{"formula": "Ti4C2BiAs", "sg": "P-6m2", "xc": "r2SCAN", "C11 [GPa]": 264, "C12 [GPa]": 110, "C13 [GPa]": 78.9, "C33 [GPa]": 247, "C44 [GPa]": 83.6}
{"formula": "Zr2Zn3", "sg": "P4/mbm", "xc": "PBEsol", "remark": "doubtful: the cell is unstable against strain in DFT", "elastic constant C11 [GPa]": 103.2, "elastic constant C12 [GPa]": 153.3, "elastic constant C13 [GPa]": 90.17, "elastic constant C33 [GPa]": 171.3, "elastic constant C44 [GPa]": 93.77}
{"formula": "NiCuZn2", "sg": "Pmmn", "xc": "r2SCAN", "Ni-site V_zz [×10²¹ V/m²]": 0.60, "asymmetry parameter of the electric field gradient at Ni": 0.77, "magnitude of the Ni quadrupole coupling constant [MHz]": 2.33, "position of the highest-frequency peak in the nickel NQR spectrum [MHz]": 1.28, "Cu-site V_zz [×10²¹ V/m²]": -1.27, "asymmetry parameter of the electric field gradient at Cu": 0.84}
{"formula": "GaAl3AsSb3", "sg": "P3m1", "xc": "r2SCAN", "a [Å]": 4.275, "unit cell dimension c [Å]": 14.09, "volumetric mass density [g cm⁻³]": 4.400, "mean nearest-neighbour (NN) spacing [Å]": 2.593}